Simulation summary

When Heusler Ag$_2$LiSn (space group Fm$\bar{3}$m) is calculated with LDA, the cell volume V (Z = 4) is 272.3 Å³.
We ran PBEsol on Al$_3$EuGa (space group I$\bar{4}$m2) and found that its cell volume V (Z = 2) is 202.9 Å³.
When CHf$_3$N$_2$ (space group I4/mmm) is calculated with PET-OMAD-S (machine-learned potential), the cell volume V (12 atoms) is 139.8 Å³.
We ran r²SCAN+U+rVV10 on GeMn$_2$O$_{12}$Si$_4$ (space group P$\bar{1}$) and found that its cell volume V (Z = 1) is 228.6 Å³.
When ordered GaSb$_{0.125}$As$_{0.875}$ (space group F$\bar{4}$3m) is calculated with r2SCAN, the cell volume V is 1501 Å³ and the number of atoms in the cell is 64.
When B$_3$Ir (space group P$\bar{6}$m2) is calculated with r²SCAN+D3(BJ)+SOC, the cell volume V is 33.65 Å³ and the number of atoms in the cell is 4.
We ran LDA on AsIn$_3$P$_2$ (space group Imm2) and found that its cell volume V (Z = 2) is 305.0 Å³ and its volume per atom is 25.42 Å³.
We ran HSE06 on Be$_4$MgSe$_4$Te (space group Imm2) and found that its cell volume V is 395.3 Å³, its number of formula units Z is 2 and its volume per atom is 19.77 Å³.
We ran r2SCAN on Sr3Th3PuN8 (space group R-3m) and found that its cell volume V (hexagonal axes) is 836.1 Å³ and its number of formula units Z is 3.
When Co$_2$Ni$_2$Pd$_3$ (space group R3m) is calculated with r2SCAN, the cell volume V (hexagonal axes) is 268.1 Å³, the number of atoms in the cell is 21 and the volume per atom is 12.77 Å³.
We ran r²SCAN+U on CoO$_6$Pb$_2$Ta (space group C2/m) and found that its cell volume V is 253.6 Å³ and its number of atoms in the cell is 20.
We ran r2SCAN on Au$_2$Pd$_3$PtZn$_2$ (space group I4mm) and found that its cell volume V is 241.7 Å³, its number of formula units Z is 2 and its volume per atom is 15.10 Å³.
We ran PET-OMAD-S (machine-learned potential) on As$_2$CdLaLi (space group P3m1) and found that its cell volume V is 116.3 Å³ and its number of formula units Z is 1.
When N$_2$PV$_6$ (space group P$\bar{3}$1c) is calculated with PET-OMat-S (machine-learned potential), the cell volume V (Z = 2) is 213.1 Å³ and the volume per atom is 11.84 Å³.
We ran PET-OMAD-S (machine-learned potential) on Ba$_2$O$_6$PbZr (space group I4/m) and found that its cell volume V (Z = 2) is 301.7 Å³ and its volume per atom is 15.09 Å³.
We ran vdW-DF-C09 on AuGaGeSe$_4$ (space group I$\bar{4}$) and found that its cell volume V is 349.7 Å³, its number of atoms in the cell is 14 and its volume per atom is 24.98 Å³.
We ran SevenNet-0 (machine-learned potential) on CuPt-ordered AlInP$_2$ and found that its cell volume V (hexagonal axes) is 282.2 Å³, its number of formula units Z is 3 and its volume per atom is 23.52 Å³.
We ran r2SCAN on YBO3 (space group P-1) and found that its cell volume V is 222.6 Å³ and its number of atoms in the cell is 20.
When HgMg$_2$Pb (space group Fm$\bar{3}$m) is calculated with r²SCAN+D3(BJ), the cell volume V (16 atoms) is 360.8 Å³ and the volume per atom is 22.55 Å³.
When GaY$_2$Zn$_2$ (space group C2/m) is calculated with r2SCAN, the cell volume V (Z = 4) is 426.8 Å³ and the volume per atom is 21.34 Å³.
We ran PBE on ScGaO3 (space group P63/mmc) and found that its cell volume V (10 atoms) is 114.1 Å³.
We ran r2SCAN on antiperovskite AlCGd$_3$ and found that its cell volume V is 120.5 Å³ and its number of atoms in the cell is 5.
When FeIr$_3$ (space group Pm$\bar{3}$m) is calculated with HSE06 (remark: not the ground state; doubtful), the cell volume V (Z = 1) is 52.46 Å³ and the volume per atom is 13.12 Å³.
We ran PBEsol on AlH$_6$KLiNa (space group F$\bar{4}$3m) and found that its cell volume V (40 atoms) is 423.1 Å³.
We ran r2SCAN on CoSn (space group P6/mmm) and found that its cell volume V is 102.7 Å³, its number of formula units Z is 3 and its volume per atom is 17.11 Å³.
When PbSe$_2$Sn$_3$Te$_2$ (space group I4/mmm) is calculated with SevenNet-l3i5 (machine-learned potential), the cell volume V is 494.1 Å³ and the number of formula units Z is 2.
We ran MACE-MPA-0 (machine-learned potential) on monoclinic Ba$_2$BiO$_6$Ta and found that its cell volume V is 326.3 Å³ and its number of formula units Z is 2.
When CuMnP (space group P4/nmm) is calculated with r²SCAN+rVV10, the cell volume V (6 atoms) is 78.60 Å³ and the volume per atom is 13.10 Å³.
When Al$_3$As$_2$Sb (space group I$\bar{4}$m2) is calculated with PBEsol, the cell volume V is 298.0 Å³ and the number of formula units Z is 2.
We ran r2SCAN on TlSe-type GaInTe$_2$ (space group I4/mcm) and found that its cell volume V is 494.8 Å³, its number of formula units Z is 4 and its volume per atom is 30.92 Å³.
We ran HISS on Ag$_2$InO$_4$Ti (space group C2/m) (remark: not the ground state) and found that its cell volume V (Z = 2) is 220.1 Å³.
When IrLa$_2$Si (space group Pmn2$_1$) is calculated with PBE, the cell volume V (Z = 2) is 202.2 Å³.